Simulation summary

crystal & space group & functional & result \\
\hline
Ir1 Mo3 Rh4 & Cmm2, orthorhombic & DFT (r2SCAN) & unit cell volume 231.2 Å³; number of atoms in the cell 16 \\
Ti3VMo4Pd4 & Pmm2 & DFT (r2SCAN) & unit cell volume (12 atoms) 183.0 Å³; volume per atom 15.25 Å³ \\